At the r²SCAN level, NiRhGe₂ (Pmc2₁, No. 26) shows a volume of the unit cell (8 atoms) of 113.8 Å³.
According to r²SCAN, GdMg₂Ag (Fm3̄m, No. 225) has a volume of the unit cell of 352.0 Å³, a number of formula units Z of 4 and a volume per atom of 22.00 Å³.
At the r2SCANh level, Cu₁₅B₁₆HSe₃₁S (P1, No. 1) shows a volume of the unit cell (Z = 1) of 1071 Å³.
According to GFN1-xTB (tight binding), Si₂CN₄ (Aea2, No. 41) has a volume of the unit cell (28 atoms) of 400.9 Å³.
At the r2SCAN+U level, MgMnF4 (I41md) shows a volume of the unit cell (Z = 4) of 288.2 Å³ and a volume per atom of 12.01 Å³.
According to MACE-MPA-0 (machine-learned potential), Nb3SnS6 (P6322) has a volume of the unit cell of 433.2 Å³ and a number of formula units Z of 2.
According to r²SCAN, Na₃Nb₂O₂(PO₄)₃ (Cc, No. 9) has a volume of the unit cell of 1135 Å³ and a number of atoms in the cell of 88.
At the PBEsol level, CsLiZrF₆ (P312, No. 149) shows a volume of the unit cell (Z = 1) of 165.8 Å³.
According to PBEsol, Ta₂GaGe (R3m, No. 160) has a volume of the unit cell (hexagonal axes) of 198.3 Å³ and a number of formula units Z of 3.
According to r²SCAN, Nb₂CAl MAX phase has a volume of the unit cell of 116.3 Å³, a number of formula units Z of 2 and a volume per atom of 14.54 Å³.
According to r²SCAN, BaPt₂S₃ (P4₁2₁2, No. 92) has a volume of the unit cell of 575.3 Å³ and a number of atoms in the cell of 24.
According to PBEsol, Na3As-type sodium phosphide has a volume of the unit cell of 184.7 Å³, a number of formula units Z of 2 and a volume per atom of 23.08 Å³.
According to r²SCAN, rutile iron dioxide has a volume of the unit cell (6 atoms) of 59.10 Å³.
According to SevenNet-l3i5 (machine-learned potential), Sr4PtO6 (R-3c) has a volume of the unit cell (hexagonal axes, 66 atoms) of 1012 Å³ and a volume per atom of 15.33 Å³.
According to PBE, ZrWSi₂ (Pmmm, No. 47) has a volume of the unit cell (Z = 1) of 64.88 Å³ and a volume per atom of 16.22 Å³.
According to r²SCAN, Li5Sr2Pd5 (Pmmm) has a volume of the unit cell (12 atoms) of 216.2 Å³.
At the EAM (force field) level, NiAl5 (C2/m) shows a volume of the unit cell (Z = 2) of 177.0 Å³ and a volume per atom of 14.75 Å³.
At the PBEsol level, NbCo₂Al (P4/mmm, No. 123) shows a volume of the unit cell of 49.95 Å³ and a number of atoms in the cell of 4.
According to r2SCAN+D3(BJ), Hf3ZrTe5Se3 (Cm) has a volume of the unit cell of 697.6 Å³ and a number of formula units Z of 2.
At the PET-OMAD-S (machine-learned potential) level, TiTaWRh (F4̄3m, No. 216) shows a volume of the unit cell of 247.9 Å³ and a number of formula units Z of 4.
According to SevenNet-0 (machine-learned potential), InAlO₃ (C2/m, No. 12) has a volume of the unit cell (Z = 4) of 227.0 Å³.
At the r²SCAN level, CaPtSi (Pnma, No. 62) shows a volume of the unit cell (12 atoms) of 223.4 Å³ and a volume per atom of 18.62 Å³.
At the r2SCAN+D3(BJ) level, PtSn₄ (Ccce, No. 68) shows a volume of the unit cell (20 atoms) of 468.6 Å³ and a volume per atom of 23.43 Å³.
At the r²SCAN level, LaMn₂Pt₃ (Cmmm, No. 65) shows a volume of the unit cell of 222.5 Å³ and a number of atoms in the cell of 12.